LiTbGe (#189) by r2SCAN => reflectance at 450 nm 53 %, reflectance at 550 nm 49 %, reflectance at 633 nm 50 %, reflectance at 650 nm 50 %